Computed values

| formula | symmetry | functional | result |
|---|---|---|---|
| orthorhombic RuIr2Ga4Sn | Pnn2, No. 34 | r²SCAN | total magnetic moment 0.00 μB/formula unit |
| CsMgBeClF4 | F-43m | HSE06 | magnetic moment per formula unit 0.00 μB |